trigonal Pd₆BP in P3̄1c by HSE -> calculated band gap 0.00 eV
orthorhombic silver phosphate in Pmn2₁ by r²SCAN -> mean Bader charge (Ag) 0.67 e, mean Bader charge (P) 3.85 e, mean Bader charge (O) -1.46 e
arsenopyrite-type RuSbTe in P21/c by r2SCAN+rVV10 -> bulk modulus 123 GPa
monoclinic BiIrP in P2₁/c by r²SCAN -> electronic permittivity 28.3, ionic permittivity 10.2, refractive index 5.32, birefringence 0.958, reflectance below the gap 0.467, electronic polarisability 12.8 Å³ per formula unit
a-Al₀.₉₅Ta₀.₀₅O₁.₅₅ by r2SCAN+rVV10 (remark: a learned potential made the glass) -> mean Born charge (Al) 2.80 e, mean Born charge (O) -1.87 e, mean Born charge (Ta) 5.00 e
La2Pt3Cu in Fmmm by r²SCAN -> states at the Fermi level 0.61 per eV per atom
orthorhombic Al₃Sb₂As in Cmcm by GGA-PBEsol -> density of states within about 0.4 eV of the Fermi level 0.353 states/eV per atom
monoclinic Pt₆Pd₂Ir in C2/m by r²SCAN -> resistivity times mean free path along worst axis 5.93 ×10⁻¹⁶ Ω m², spin polarisation of current 1 %
orthorhombic SnInYLa in Amm2 by r²SCAN -> electrons per atom (filled shells, Sn 5p) 3.0, band centre from the Fermi level (filled shells, Sn 5p) -2.16 eV
P63/mmc BN(0001) on F-43m SiGe(110) by r2SCAN+rVV10 -> work of separation 0.262 J/m², shortest distance across 3.40 Å, interface dipole -0.341 eV
tetragonal Bi₂YO₄At in P4/mmm by r²SCAN -> mean Bader basin volume (Y) 12.2 Å³, mean Bader basin volume (Bi) 20.7 Å³, mean Bader basin volume (O) 13.8 Å³, mean Bader basin volume (At) 42.7 Å³
SrCrO4 in P21/c, (011) surface, ending in O over O and Sr by r²SCAN -> calculated gap at face 3.00 eV